Simulation summary

Compound	Space group	Theory	Result
triclinic Rb2SiTe3	P-1, No. 2	r²SCAN+rVV10	unit cell volume 480.2 Å³; number of atoms in the cell 12
triclinic Cs2Cu3F10Ni	P-1, No. 2	r²SCAN+U	volume of the unit cell 245.1 Å³; number of atoms in the cell 16
cubic IrTcTi2	Fm-3m, No. 225	DFT (PBEsol)	unit cell volume (Z = 4) 230.4 Å³; volume per atom 14.40 Å³
AuLi2Zn	F-43m	DFT (PBEsol)	unit cell volume 229.7 Å³; number of formula units Z 4
K2CN2	C2/m	LAK	volume of the conventional unit cell 178.4 Å³; number of formula units Z 2
hexagonal Cu3Sn	P63/mmc, No. 194	DFT (PBEsol)	volume of the unit cell (Z = 2) 111.3 Å³; volume per atom 13.91 Å³
monoclinic Al2As3In6N5	Cm, No. 8	r2SCAN meta-GGA	conventional cell volume 575.2 Å³; number of atoms in the cell 32
CaCu3PdZn2	Fmm2	DFT (PBEsol)	volume of the conventional unit cell (Z = 4) 415.5 Å³